First-principles data

| crystal | space group | case | theory | remark | result |
|---|---|---|---|---|---|
| tetragonal LiIn4P3Te2 | I-4m2, No. 119 | - | r²SCAN+rVV10 | - | net spin moment 0.00 μB/atom |
| orthorhombic TiCoSn | Pnma, No. 62 | - | r²SCAN | - | N(E_F) including spin-orbit coupling 0.48 per eV per atom |
| tetragonal CaSc2Ga9 | P4/mmm, No. 123 | - | r²SCAN | - | ⟨q_Bader⟩(Ca) 1.22 e; ⟨q_Bader⟩(Sc) 1.42 e; ⟨q_Bader⟩(Ga) -0.45 e |
| F-43m GaSb(111)A on R-3 ZnGeO3(0001) | - | - | r²SCAN+rVV10 | - | separation work 0.757 J/m^2; shortest distance across the interface 2.21 Å; potential step due to the interface dipole 0.350 eV |
| monoclinic CsK2Mn3(P2O7)2Cl | P2/c, No. 13 | - | HSE06 | - | calculated band gap 5.12 eV |
| (110)-oriented tetragonal AgCd2AlTe4 surface | I-42m, No. 121 | top layer AgAlTe2, then Te, from the bulk band edges | HSE06 | - | conduction band minimum below the vacuum level 3.88 eV |
| CdZnSe2 | P3m1 | - | r²SCAN+rVV10 | without LO-TO splitting | top zone-centre optical mode 213 1/cm |
| Ca2LaPaSe6 | R3 | - | r²SCAN+rVV10 | - | basal-plane hole effective mass 3.5 mₑ; hole mass parallel to the c-axis 3.2 mₑ |